Calculated properties

| Compound | Space group | Theory | Result |
|---|---|---|---|
| Ca7SnV8O16 (calcium tin vanadium oxide) | C2 | HSE06 | formation energy per atom -2.6 eV atom⁻¹ |
| RbAg2TaBr8 (rubidium silver tantalum bromide) | P-1 | r²SCAN+rVV10 | mean energy of the filled bromine 4p states measured from the valence band edge -2.93 eV |